| crystal | symmetry | method | photon energy at which the direct absorption coefficient reaches 1 μm⁻¹ [eV] | calculated absorption threshold measured from the band-gap energy [eV] | photon energy at which the direct absorption coefficient reaches 10 μm⁻¹ [eV] | coefficient of direct absorption for 589 nm light [per μm] | photovoltaic efficiency limit of a 0.5 μm film from direct optical transitions [%] |
|---|---|---|---|---|---|---|---|
| CaCrO(AsO4) | #15 | r2SCAN+U shifted to the HSE06 gap | 3.69 | 0.26 | 5.21 | 0.00 | 0.5 |
| LiAt·H2O | #51 | r2SCAN shifted to the HSE06 gap + SOC | 3.08 | 0.17 | 4.18 | 0.00 | 3.5 |
| RbMgPuCl6 | #163 | r2SCAN+rVV10 shifted to the HSE06 gap | 5.96 | 2.34 | 6.33 | 0.00 | 0.1 |
| C10H14Br2Ru | #2 | r2SCAN+rVV10 shifted to the HSE06 gap | 3.50 | 0.04 | 3.88 | 0.00 | 1.3 |
| C3H5LiO4 | P21/c | r2SCAN+rVV10 shifted to the HSE06 gap | 6.95 | 0.11 | 7.10 | 0.00 | 0.0 |
| Sn3(P2O7)2 | #14 | r2SCAN shifted to the HSE06 gap | 4.86 | 0.06 | 4.90 | 0.00 | 0.0 |
| CsBi(SeO4)2 | #148 | r2SCAN shifted to the HSE06 gap + SOC | 4.43 | 0.05 | 4.55 | 0.00 | 0.0 |
| K2PbZnCl6 | #148 | r2SCAN+rVV10 shifted to the HSE06 gap | 4.64 | 0.55 | 4.67 | 0.00 | 0.0 |
| CaPtH6 | #166 | r2SCAN shifted to the HSE06 gap | 4.45 | 1.26 | 4.47 | 0.00 | 0.0 |
| Co4Ta2O9 | #165 | r2SCAN+U shifted to the HSE06 gap | 3.92 | 0.01 | 4.77 | 0.00 | 0.1 |
| Na3Cr2MoO6 | C2/m | r2SCAN+U shifted to the HSE06 gap | 4.15 | 1.01 | 4.56 | 0.00 | 0.0 |
| Na2InAlF6 | #146 | r2SCAN shifted to the HSE06 gap | 4.95 | 0.27 | 5.13 | 0.00 | 0.0 |
| C5H6N6 | #13 | r2SCAN+rVV10 shifted to the HSE06 gap | 6.10 | 0.07 | 6.18 | 0.00 | 0.0 |
| C5H7BrO2 | #19 | r2SCAN+rVV10 shifted to the HSE06 gap | 5.52 | 0.24 | 5.86 | 0.00 | 0.0 |
| AgMnF4 | #14 | r2SCAN+U shifted to the HSE06 gap | 3.04 | 0.13 | 3.25 | 0.00 | 3.9 |
| Li2MnVF6 | #146 | r2SCAN+U shifted to the HSE06 gap | 4.53 | 0.87 | 8.16 | 0.00 | 0.0 |